Boltzmann equation in r²SCAN+rVV10, with As's mass set to 124.1 gives AgIn2AsTe2 (space group I-4m2) (temperature: 300, mass of: As, mass: 124.1) a Tr(κ_ph)/3 at T = 300 K from the phonon Boltzmann equation at the r2SCAN level, with one atomic species assigned a different mass of 2.06 W/(m K), a lattice thermal conductivity along the most conductive direction at 300 K (BTE, r2SCAN, atomic mass of one element changed) of 2.40 W/(m K), a lowest directional κ_L at 300 K (r2SCAN, phonon BTE, mass of one element altered) of 1.37 W/(m K), a ratio of κ_ph along the most conductive direction to that along the least conductive at 300 K with one element assigned a different mass (Boltzmann transport, r²SCAN meta-GGA) of 1.76, a mean phonon thermal conductivity of the isotopically pure crystal at 300 K from the Boltzmann transport equation in r2SCAN, with the mass of one element altered of 2.07 W/(m K) and a mean phonon Γ/ω at 300 K (r2SCAN BTE, atomic mass of one species altered) of 3.94 %.
r²SCAN+rVV10 gives C9H13Cl2CoNS2 (space group P-1) an energy separation to the next valence band of the same spin of 0.06 eV.
DFT-r2SCAN gives Ca2Pd2Si (calcium palladium silicide) (space group Fdd2) an imaginary part of the interband dielectric function at 3 eV of 6.8 and an imaginary part of the interband dielectric function at 5 eV of 5.7.
r²SCAN+rVV10 gives Ba2P3 (barium phosphide) (space group P21/c) a single-crystal elastic constant C11 of 74.2 GPa, a single-crystal elastic constant C12 of 34.9 GPa, a single-crystal elastic constant C13 of 20.6 GPa, a single-crystal elastic constant C22 of 78.9 GPa, a single-crystal elastic constant C23 of 21.8 GPa and a single-crystal elastic constant C33 of 57.2 GPa.
r²SCAN+rVV10 gives Ca3AsCl3 (space group Pm-3m) (at a temperature of 300 K) a 50% quantile of the κ_L-weighted phonon frequency distribution of 53 cm⁻¹ and a 90% quantile of the κ_L-weighted phonon frequency distribution of 153 cm⁻¹.
r²SCAN+rVV10 gives K6NbAs4 (potassium niobium arsenide) (space group P63mc) a saturation magnetic polarisation J_s of 0.031 T and a DOS spin polarization at E_F of -99 %.
a dielectric-dependent hybrid + spin-orbit coupling predicts that LaScO3/LaInO3 on PbZrO3(001) has a valence band offset E_v(first layer) − E_v(second layer) of -0.086 eV, a theoretical band gap of the first layer of 6.038 eV and a theoretical band gap of the second layer of 4.772 eV.
DFT-r2SCAN gives BaYMg2 (space group P4/mmm) a reflectivity (450 nm) of 56 %, a reflectivity (550 nm) of 48 %, a reflectivity (633 nm) of 50 % and a reflectivity (650 nm) of 51 %.
DFT-PBEsol gives Ag2HgGeS2Se2(110) surface (space group Fmm2) (film thickness 5.8 Å) a γ_surf of 0.43 J m⁻².
DFT-r2SCAN predicts that the Ca-Sc-Au-Zn compound CaScAuZn (space group P4mm) has a g(E_F) of 0.57 per eV per atom.
DFT-r2SCAN predicts that Zr2Si2TeSe (space group P4mm) (-1% biaxial strain in the (110) plane) has a minimum optical phonon frequency ω_min at the Γ point (imaginary modes negative) of 85.42 cm⁻¹.
DFT-r2SCAN predicts that CuBSeS(110) surface (space group I212121) has a γ_surf of 0.31 J m⁻².
DFT-HSE06 predicts that Sr18NiTi6Ge2O36 (space group Fmmm) has a theoretical band gap of 2.17 eV.
DFT-r2SCAN gives Y3Pd3Al (space group Cmcm) an Al-site V_zz of 1.44 ×10²¹ V/m², an electric field gradient asymmetry η at the aluminum nucleus of 0.68, a magnitude of e²qQ/h at the Al site of 5.12 MHz and a highest-frequency Al NQR line of 1.43 MHz.
DFT-r2SCAN predicts that barium aluminum tantalate (space group Fm-3m) has a unit cell dimension a of 7.974 angstrom, a mass density of 7.580 g/cm^3, a mean NN distance of 2.149 angstrom, a minimum distance from Ba to its nearest neighbors of 2.819 angstrom and a longest Ba bond length in the first coordination shell of 2.819 angstrom.
DFT-r2SCAN gives K7Au5O2 (potassium gold oxide) (space group Immm) a K 3p electron count per atom (filled states) of 6.0, a centroid of the occupied K 3p PDOS (E_VBM = 0) of -13.76 eV, an Au 5d electron count per atom (filled states) of 9.8, a centroid of the occupied Au 5d PDOS (E_VBM = 0) of -2.68 eV, an O 2p electron count per atom (filled states) of 5.2 and a centroid of the occupied O 2p PDOS (E_VBM = 0) of -1.69 eV.
r²SCAN+rVV10 predicts that the Re(10-10)/ML MoSe2 junction has an unrelaxed work of separation W_sep of 1.50 J m⁻², an out-of-plane spacing between the 2D layer and the electrode of 2.38 angstrom, a work function Φ of the contact of 4.85 eV and a change in E_vac after adding the 2D layer of -0.361 eV.
DFT-r2SCAN predicts that ordered Ta0.5Nb0.5NiB (space group Amm2) has a PDOS(E_F) of tantalum 5d orbitals per eV per atom of Ta of 0.43, a PDOS(E_F) of niobium 4d orbitals per eV per atom of Nb of 0.55, a PDOS(E_F) of nickel 3d orbitals per eV per atom of Ni of 0.48 and a PDOS(E_F) of boron 2p orbitals per eV per atom of B of 0.057.
DFT-r2SCAN gives the La-Ir-Zn compound La4IrZn3 (space group P4/mmm) a Zn 3d electron count per atom (filled states) of 9.9 and a zinc 3d band centre (filled states only, Fermi level at zero) of -7.18 eV.
HSE06 + spin-orbit coupling gives Cu2CdSiTe2S2 (space group Fmm2) a ratio of a-axis electrical conductivity to relaxation time at 600 K without doping of 0.00012 ×10¹⁸ per Ω m s, a ratio of a-axis electrical conductivity to relaxation time at 900 K without doping of 0.011 ×10¹⁸ per Ω m s, an intrinsic electrical conductivity in the b direction divided by the relaxation time at 600 K of 5.2e-05 ×10¹⁸ per Ω m s, an intrinsic electrical conductivity in the b direction divided by the relaxation time at 900 K of 0.0042 ×10¹⁸ per Ω m s, a conductivity-to-relaxation-time ratio (undoped, c direction, 600 K) of 5.6e-05 ×10¹⁸ per Ω m s and a conductivity-to-relaxation-time ratio (undoped, c direction, 900 K) of 0.0045 ×10¹⁸ per Ω m s.
DFT-r2SCAN gives NaLa(SO4)2·H2O (space group P3121) (remark: has imaginary modes; without LO-TO splitting) an ω_max(Γ) of 3779 cm⁻¹.
r²SCAN+rVV10 predicts that SrLaCuTe2S (space group Cmcm) has an RMS atomic displacement (Sr, a axis, 298 K) of 0.101 angstrom, a r.m.s. amplitude of vibration of strontium parallel to the b axis at 298 K of 0.108 angstrom, a square root of the c-axis mean-square displacement (MSD) of Sr at 298 K of 0.129 angstrom, an RMS atomic displacement (La, a axis, 298 K) of 0.085 angstrom, a r.m.s. amplitude of vibration of lanthanum parallel to the b axis at 298 K of 0.101 angstrom and a square root of the c-axis mean-square displacement (MSD) of La at 298 K of 0.090 angstrom.
DFT-r2SCAN predicts that HfSiS (space group P4/nmm) (remark: may be too low, without LO-TO splitting) has a phonon cut-off frequency ν_max of 417 cm⁻¹.
r²SCAN+D3(BJ) gives a sheet of BiSbTe3 (space group R3m) (2 layers) a cleaving energy of 0.33 J m⁻².